monoclinic Pd₂Au₄Bi₃ (#12) / r2SCAN meta-GGA / energy above hull 134 meV/atom / cohesive energy 3.21 eV/atom / states at Fermi level 0.34 per eV per atom / unenhanced Sommerfeld coefficient 7.29 mJ/(mol K²) / density 14.55 g/cm³ / formation energy with spin-orbit coupling 0.056 eV/atom
tetragonal Ni₂RhGa₃ (#123) / r2SCAN meta-GGA / energy above hull 41 meV/atom / cohesive energy 4.35 eV/atom / states at Fermi level 0.34 per eV per atom / unenhanced Sommerfeld coefficient 4.74 mJ/(mol K²) / density 9.53 g/cm³
hexagonal La₃Mg₃Ir₂Au (#189) / r2SCAN meta-GGA / energy above hull 0.0 meV/atom / cohesive energy 4.52 eV/atom / states at Fermi level 0.68 per eV per atom / unenhanced Sommerfeld coefficient 14.40 mJ/(mol K²) / density 8.53 g/cm³ / formation energy with spin-orbit coupling -0.673 eV/atom
orthorhombic La₃SnAs (#62) / r2SCAN+rVV10 / energy above hull 45 meV/atom / cohesive energy 4.99 eV/atom / states at Fermi level 0.67 per eV per atom / unenhanced Sommerfeld coefficient 7.95 mJ/(mol K²) / density 6.34 g/cm³ / formation energy with spin-orbit coupling -1.148 eV/atom
orthorhombic V₅Rh₆Ga (#71) / r2SCAN meta-GGA / energy above hull 0.0 meV/atom / cohesive energy 5.41 eV/atom / states at Fermi level 0.42 per eV per atom / unenhanced Sommerfeld coefficient 11.9 mJ/(mol K²) / density 9.62 g/cm³
hexagonal Ca₂LaNi₆Zn₉ (#191) / r2SCAN meta-GGA / energy above hull 0.0 meV/atom / cohesive energy 3.07 eV/atom / states at Fermi level 0.65 per eV per atom / unenhanced Sommerfeld coefficient 27.5 mJ/(mol K²) / density 6.88 g/cm³
monoclinic La₄RuPt (#15) / r2SCAN meta-GGA / energy above hull 38 meV/atom / cohesive energy 5.20 eV/atom / states at Fermi level 0.75 per eV per atom / unenhanced Sommerfeld coefficient 10.62 mJ/(mol K²) / density 7.69 g/cm³ / formation energy with spin-orbit coupling -0.574 eV/atom
Ce2AmN3 (Immm) / r2SCAN meta-GGA / energy above hull 5 meV/atom / cohesive energy 5.66 eV/atom / states at Fermi level 1.16 per eV per atom / unenhanced Sommerfeld coefficient 16.38 mJ/(mol K²) / density 9.71 g/cm³ / formation energy with spin-orbit coupling -1.596 eV/atom
TiNbAl2 (I-4m2) / r2SCAN meta-GGA / energy above hull 54 meV/atom / cohesive energy 4.95 eV/atom / states at Fermi level 0.66 per eV per atom / unenhanced Sommerfeld coefficient 6.24 mJ/(mol K²) / density 4.91 g/cm³
cubic Mn₂ZrAl (#225) / r2SCAN meta-GGA / energy above hull 114 meV/atom / cohesive energy 4.14 eV/atom / states at Fermi level 0.76 per eV per atom / unenhanced Sommerfeld coefficient 7.20 mJ/(mol K²) / density 5.87 g/cm³
monoclinic Ta₂PdS₅ (#12) / r2SCAN meta-GGA / energy above hull 3 meV/atom / cohesive energy 5.37 eV/atom / states at Fermi level 0.31 per eV per atom / unenhanced Sommerfeld coefficient 5.84 mJ/(mol K²) / density 6.78 g/cm³ / formation energy with spin-orbit coupling -1.017 eV/atom
orthorhombic ordered Ba₀.₅Sr₁.₅In (#26) / r2SCAN meta-GGA / energy above hull 10 meV/atom / cohesive energy 2.46 eV/atom / states at Fermi level 0.57 per eV per atom / unenhanced Sommerfeld coefficient 4.02 mJ/(mol K²) / density 4.24 g/cm³